DFT results

compound; symmetry; functional; result
HgZnS2; Pnma; r2SCAN+rVV10 shifted to the HSE06 gap; "long-wavelength limit of the optical refractive index n∞ 2.54; electronic dielectric constant 6.47; n at 589 nm 2.82; optical birefringence (λ → ∞) 0.212; refractive-index anisotropy at 589 nm 0.419; photon energy hν at the 1 per micron onset of direct absorption 2.06 eV"
C15H14Cl2N2O2; P-1; r2SCAN+rVV10 shifted to the HSE06 gap; "long-wavelength limit of the optical refractive index n∞ 1.76; electronic dielectric constant 3.10; n at 589 nm 1.81; optical birefringence (λ → ∞) 0.391; refractive-index anisotropy at 589 nm 0.444; Abbe no. 22"
C10H7ClN4; P-1; r2SCAN+rVV10 shifted to the HSE06 gap; "long-wavelength limit of the optical refractive index n∞ 1.92; electronic dielectric constant 3.70; n at 589 nm 2.02; optical birefringence (λ → ∞) 0.688; refractive-index anisotropy at 589 nm 0.809; Abbe no. 12"
AgCd2TeO6; P1; r2SCAN shifted to the HSE06 gap; "long-wavelength limit of the optical refractive index n∞ 2.32; electronic dielectric constant 5.38; optical birefringence (λ → ∞) 0.409; refractive-index anisotropy at 589 nm 0.442; photon energy hν at the 1 per micron onset of direct absorption 1.97 eV"
K2ThSnS4; P2/m; r2SCAN+rVV10 shifted to the HSE06 gap; "long-wavelength limit of the optical refractive index n∞ 2.43; electronic dielectric constant 5.88; n at 589 nm 2.63; optical birefringence (λ → ∞) 0.299; refractive-index anisotropy at 589 nm 0.419; photon energy hν at the 1 per micron onset of direct absorption 2.82 eV"
LiMgBr3; C2/m; r2SCAN+rVV10 shifted to the HSE06 gap; "long-wavelength limit of the optical refractive index n∞ 1.84; electronic dielectric constant 3.37; n at 589 nm 1.87; optical birefringence (λ → ∞) 0.006; refractive-index anisotropy at 589 nm 0.006; Abbe no. 37"
CaEuH2Br2; P4mm; r2SCAN shifted to the HSE06 gap; "long-wavelength limit of the optical refractive index n∞ 1.94; electronic dielectric constant 3.77; n at 589 nm 2.01; optical birefringence (λ → ∞) 0.039; refractive-index anisotropy at 589 nm 0.050; Abbe no. 14"
K2GeCl4F2; C2/m; r2SCAN shifted to the HSE06 gap; "long-wavelength limit of the optical refractive index n∞ 1.62; electronic dielectric constant 2.63; n at 589 nm 1.64; optical birefringence (λ → ∞) 0.086; refractive-index anisotropy at 589 nm 0.095; Abbe no. 47"